DFT results

Q: What does r²SCAN + spin-orbit coupling give for hole carriers in orthorhombic Sc2GeS4 [Pnma, No. 62]?
A: The Seebeck coefficient at 900 K and a carrier concentration of 1e+18 cm⁻³ is 622 uV/K, the Seebeck coefficient at 900 K and a carrier concentration of 1e+19 cm⁻³ is 426 uV/K, the Seebeck coefficient at 900 K and a carrier concentration of 1e+20 cm⁻³ is 240 uV/K and the Seebeck coefficient at 900 K and a carrier concentration of 1e+21 cm⁻³ is 102 uV/K.

Q: What does HSE06 give for interstitial W in 2H-MoS2 [P63/mmc]?
A: The charge-state transition level (+3/+2) referenced to the VBM is 0.37 eV, the charge-state transition level (+3/+2) under the CBM is 1.08 eV, the charge-state transition level (+2/+1) referenced to the VBM is 0.79 eV and the charge-state transition level (+2/+1) under the CBM is 0.66 eV.